Simulation summary

crystal	symmetry	theory	remark	result
scandium/Ga2AsSb(110) interface	-	r2SCAN with HSE06 band edges	this method failed a lab check: a barrier's change between two contacts on one III–V crystal; this method failed a lab check: a barrier's change between two nitrides or other such compounds on Si or Ge	φBn -0.10 eV; φBp 0.51 eV
W2InCuO8	C2/c, no. 15	r²SCAN	-	rigidity modulus 52.8 GPa; modulus of elasticity 140 GPa; Poisson ratio (ν) 0.33; ρ_calc 8.06 g/cm^3; bulk modulus (K) 132 GPa; elastic anisotropy (universal index) 0.49